{"compound": "RbMgAuSe2", "space_group": "Cmme, no. 67", "method": "r²SCAN+rVV10", "Rb-site Vzz [×10²¹ V/m²]": 1.30, "asymmetry parameter of the electric field gradient at Rb": 0.25, "magnitude of the Rb quadrupole coupling constant [MHz]": 4.20, "position of the highest-frequency peak in the rubidium NQR spectrum [MHz]": 2.12, "Mg-site Vzz [×10²¹ V/m²]": 1.33, "asymmetry parameter of the electric field gradient at Mg": 0.13}
{"compound": "CdZnGeO4", "space_group": "Cmcm, no. 63", "system": "copper dopant on a cadmium site, 1-in-4 replacement", "method": "TASK", "net magnetic moment of the simulation cell (spin only) [μB]": 0.995, "maximum atom-resolved spin moment [μB]": 0.698}
{"compound": "C5H12Cl2N2Pd", "space_group": "P212121", "system": "at 3 GPa", "method": "rVV10", "calculated minimum direct band gap [eV]": 1.921}
{"compound": "Cu2SO4", "space_group": "Fddd, no. 70", "method": "HSE06", "calculated smallest direct gap [eV]": 3.04, "calculated electronic band gap Eg with SOC included [eV]": 2.99}
{"compound": "TiHg", "system": "(101)-cut slab, thickness of about 14 Å, with substitution of the outermost Hg by Ag", "method": "PBEsol", "remark": "doubtful", "work function [eV]": 4.31}
{"compound": "Pt2ZrIn", "space_group": "Fm-3m", "method": "r2SCAN", "Fermi-level DOS projected onto Pt 5d orbitals (per eV per Pt atom)": 0.35, "Fermi-level DOS projected onto Zr 4d orbitals (per eV per Zr atom)": 0.76, "Fermi-level DOS projected onto In 5s orbitals (per eV per In atom)": 0.049, "Fermi-level DOS projected onto In 5p orbitals (per eV per In atom)": 0.37}
{"compound": "CsCr2SnO8", "space_group": "C2/m, no. 12", "method": "HSE06", "size of the largest magnetic moment inside any chromium atomic sphere [μB]": 0.45}
{"compound": "ordered MgMnSn0.25Si0.5Ge0.25", "space_group": "I4mm, no. 107", "method": "r2SCAN", "mean atomic volume [A^3/atom]": 18.0}
{"compound": "La2YScO6", "space_group": "P2_1/c, no. 14", "system": "T = 300 K", "method": "r2SCAN", "median MFP of heat-carrying phonons [nm]": 37, "median heat-carrier speed [km s⁻¹]": 3.0, "median relaxation time of heat-carrying phonons [ps]": 10}
{"compound": "BaMg(CO3)2", "space_group": "R-3c", "system": "electrons", "method": "r²SCAN with spin–orbit coupling", "S at carrier concentration 1e+18 cm⁻³ and T = 900 K [uV/K]": -679, "S at carrier concentration 1e+19 cm⁻³ and T = 900 K [uV/K]": -481, "S at carrier concentration 1e+20 cm⁻³ and T = 900 K [uV/K]": -288, "S at carrier concentration 1e+21 cm⁻³ and T = 900 K [uV/K]": -120}
{"compound": "Al2Te5", "space_group": "C2/m, no. 12", "system": "conduction electrons", "method": "HSE06 with spin–orbit coupling", "S at carrier concentration 1e+18 cm⁻³ and T = 900 K [uV/K]": -616, "S at carrier concentration 1e+19 cm⁻³ and T = 900 K [uV/K]": -419, "S at carrier concentration 1e+20 cm⁻³ and T = 900 K [uV/K]": -235, "S at carrier concentration 1e+21 cm⁻³ and T = 900 K [uV/K]": -106}
{"compound": "LaMoRuP2", "space_group": "I-4m2", "method": "r2SCAN", "absorption cross section per unit volume of a small sphere in water from 400 to 700 nm [μm²/μm³]": 15, "absorption cross section per unit volume of a small sphere in water from 700 to 1350 nm [μm²/μm³]": 7.4}
{"compound": "La3NiAg", "space_group": "C2/m, no. 12", "method": "r2SCAN", "number of 5d electrons per lanthanum atom in filled states": 2.3, "centroid of the occupied La 5d PDOS (EF = 0) [eV]": -1.39, "number of 4f electrons per lanthanum atom in filled states": 0.1, "centroid of the occupied La 4f PDOS (EF = 0) [eV]": -1.27, "number of 3d electrons per nickel atom in filled states": 8.8, "centroid of the occupied Ni 3d PDOS (EF = 0) [eV]": -2.01}
{"compound": "Pd3Au2Zn2", "space_group": "C2/m, no. 12", "method": "r2SCAN", "K0 [GPa]": 148}
{"compound": "TiMoPtAl", "space_group": "Pmmm, no. 47", "method": "PBEsol", "lowest q = 0 optical phonon frequency ν_opt (minus sign if imaginary) [1/cm]": 111.1, "dimensionless electron–phonon coupling λel-ph": 0.796, "electron mean free path λ (300 K) [nm]": 2.697}
{"compound": "ZnGeN2", "space_group": "R3m, no. 160", "method": "PBEsol", "K0 [GPa]": 166}
{"compound": "AuSb4", "space_group": "P2_1/c, no. 14", "method": "r²SCAN+rVV10", "plasma energy ħω_p [eV]": 3.72, "rms Fermi velocity ⟨v_F²⟩^(1/2) [×10⁵ m/s]": 6.53, "bulk resistivity × electron mean free path [×10⁻¹⁶ Ω m²]": 25.3, "ħω_p,min [eV]": 3.60, "max. plasma freq. [eV]": 3.80, "resistivity–mean free path product along the best axis [×10⁻¹⁶ Ω m²]": 23.6}
{"compound": "SbSeI", "space_group": "Pnma", "method": "PBEsol", "ΔHf [eV atom⁻¹]": -0.32, "observed": "formation enthalpy = -22.3 kcal/mol (vapour pressure measurement)"}
{"compound": "GaVO4", "space_group": "I4_1/amd, no. 141", "method": "AM05", "remark": "doubtful: it includes the strain energy of another functional's geometry", "ΔHf [eV atom⁻¹]": -1.98}
{"compound": "V2Ni", "space_group": "Fmmm, no. 69", "method": "LDA", "lowest q = 0 optical phonon frequency ν_opt (minus sign if imaginary) [1/cm]": 138.0}
{"compound": "Ca6PtAu", "space_group": "Amm2, no. 38", "method": "r2SCAN", "elastic constant C11 [GPa]": 47.8, "elastic constant C12 [GPa]": 23.7, "elastic constant C13 [GPa]": 14.8, "elastic constant C22 [GPa]": 49.9, "elastic constant C23 [GPa]": 24.8, "elastic constant C33 [GPa]": 35.2}
{"compound": "rhombohedral Pt2Te3(0001)/trigonal Se(10-10) interface", "method": "r²SCAN+rVV10", "minimum distance across the interface d_min [Å]": 3.37, "interface dipole potential [eV]": 0.00}
{"compound": "InSAt", "space_group": "P2_1/c, no. 14", "method": "r²SCAN+rVV10", "distance to the convex hull [meV per atom]": 27, "crystallographic density Dx [g cm⁻³]": 5.82, "spin-orbit-corrected formation energy per atom [eV atom⁻¹]": -0.549}
{"compound": "Rb3Ca2UTe6", "space_group": "C2/m, no. 12", "method": "r²SCAN+rVV10", "me* along a [mₑ]": 1.8, "electron mass parallel to the b-axis [mₑ]": 8.7, "conduction-band effective mass normal to the (001) plane [mₑ]": 30}